{"compound": "Sr2Ge3O8", "space_group": "C2/m", "system": "vacancy on the oxygen sublattice (V_O), site 8j at 0.09 0.22 0.88", "method": "DD-RSH-CAM", "remark": "further charges may be stable", "transition level above valence band (+2/0) [eV]": 4.14, "transition level below conduction band (+2/0) [eV]": 2.33}
{"compound": "BeO", "space_group": "P63mc", "system": "Ti migration by the interstitial mechanism, wurtzite, charge +4", "method": "HSE06", "remark": "In r2SCAN another form that isn't compact lies up to 0.1 eV below the one that the barrier counts from", "migration barrier (within the (0 0 1) plane) [eV]": 2.05}
{"compound": "Y2Ir4AlGe3", "space_group": "P-4m2", "method": "r²SCAN", "elastic constant (C11) [GPa]": 207, "elastic constant (C12) [GPa]": 161, "elastic constant (C13) [GPa]": 145, "elastic constant (C33) [GPa]": 235, "elastic constant (C44) [GPa]": 49.3, "elastic constant (C66) [GPa]": 60.5}
{"compound": "NaTl3Sb2Te6", "space_group": "C2/m", "method": "r²SCAN+rVV10", "states at Fermi level with spin-orbit coupling [per eV per atom]": 0.42}
{"compound": "Sc3Rh3Ge2Si", "space_group": "P-62m", "method": "MACE-MPA-0 (machine-learned potential)", "lowest optical phonon at the zone centre (negative if imaginary) [cm⁻¹]": 91.95}
{"compound": "amorphous Ti0.6Zn0.4O1.6 on SiGe", "method": "r²SCAN", "remark": "a learned potential made the glass; this method failed its lab check", "insulator density [g/cm³]": 4.059, "insulator's optical permittivity": 4.436}
{"compound": "Zn2FeGaTi2(PO4)6", "space_group": "R3", "method": "r²SCAN+U", "formation energy [eV/atom]": -2.50}
{"compound": "Pd3AuSb8", "space_group": "R-3", "method": "r²SCAN", "mean interband ε2 from 800 to 2500 nm": 37}